According to WC, monoclinic Ag2 Cu1 In9 (C2/m, No. 12) has a DOS near E_F (about ±0.4 eV) of 0.373 states/eV per atom.